The (11-20) surface of InAl3As4 (P3m1) (4.1 Å film) was studied in HSE, where its computed E_gap equals 2.68 eV.
SrMoO3(HAsO4)·H2O (C2/c, No. 15) was studied in HSE, where its computed E_gap equals 4.78 eV.